Calculated properties

Sr3Th6Sn2Bi3Sb4 [P31m, no. 157] by r²SCAN+rVV10 => unit-cell volume (18 atoms) 621.4 Å³, volume per atom 34.52 Å³
Zr2Ti2NbN5 [C2/m, no. 12] by PET-MAD-S 1.6 (machine-learned potential) => cell volume (Z = 2) 217.1 Å³
In2AsP [Cm] by HSE06 hybrid DFT => volume of the conventional unit cell (16 atoms) 432.8 Å³, volume per atom 27.05 Å³
WTa5C6 [C222, no. 21] by r2SCAN meta-GGA => unit-cell volume 329.4 Å³, number of formula units Z 2, volume per atom 13.73 Å³
Pt2In2Pb [P63/mmc] by r2SCAN meta-GGA => volume of the unit cell 221.6 Å³, number of formula units Z 2, volume per atom 22.16 Å³
CuZn2GaTe4 [I-42m, no. 121] by PET-OMat-S (machine-learned potential) => volume of the conventional unit cell (16 atoms) 461.6 Å³
Cu2La2Sb2N [I4/mmm] by DFT-LDA => unit cell volume 297.7 Å³, number of formula units Z 2, volume per atom 21.27 Å³
Cs3As [P63cm] by HSE06 hybrid DFT => volume of the conventional unit cell 1174 Å³, number of atoms in the cell 24, volume per atom 48.93 Å³
Ba2ZnSn [Fm-3m, no. 225] by r2SCAN meta-GGA => volume of the unit cell (16 atoms) 587.7 Å³
InF3 (indium fluoride) [R-3c, no. 167] by PET-OMat-S (machine-learned potential) => volume of the unit cell (hexagonal axes, 24 atoms) 388.3 Å³
Ge3Sn3N8 [Pm, no. 6] by PET-OMat-S (machine-learned potential) => unit cell volume 208.0 Å³, number of formula units Z 1
TaFeNiGa [I-4m2] by GGA-PBEsol => unit cell volume 102.8 Å³, number of atoms in the cell 8, volume per atom 12.85 Å³